1. ClNRa2 (R-3m, rhombohedral): r2SCAN+rVV10 electron mass (in the ab plane) 0.51 m_e, electron mass (along c) 0.59 m_e
2. AmO6Ra2Sc (Fm-3m, cubic): HSE06 calculated band gap 2.9 eV
3. AlMn on amorphous HfSiO4: r2SCAN with HSE06 band edges (remark: a learned potential made the glass; doubtful) hole barrier 4.964 eV
4. Ga3Ta2Zr3 (P63/mcm, hexagonal): r²SCAN field gradient Vzz (Zr) -5.35 ×10²¹ V/m², field gradient's asymmetry (Zr) 0.41, quadrupole coupling size (Zr) 22.8 MHz, highest NQR line (Zr) 6.62 MHz, field gradient Vzz (Ta) -14.2 ×10²¹ V/m², field gradient's asymmetry (Ta) 0.00
5. BiLaO2Se (P21/m, monoclinic): MACE-MPA-0 (machine-learned potential) lowest optical phonon at the zone centre (negative if imaginary) 54.02 cm⁻¹
6. Hg2Pb2S5Zn (I-4m2, tetragonal), lattice parameters set to Cd2Hg2ZnS5 values: PBEsol lowest optical phonon at the zone centre (negative if imaginary) -71.64 cm⁻¹
7. Au2CaZn3 (P6/mmm, hexagonal): r²SCAN states at Fermi level with spin-orbit coupling 0.37 per eV per atom
8. Cs2LaNdSe4 (P2/m, monoclinic): r2SCAN+rVV10 electrons per atom (filled shells, Cs 5p) 6.0, band centre from the valence band top (filled shells, Cs 5p) -7.94 eV, electrons per atom (filled shells, La 5d) 1.7, electrons per atom (filled shells, La 4f) 0.2, band centre from the valence band top (filled shells, La 4f) -0.64 eV, electrons per atom (filled shells, Nd 5d) 1.8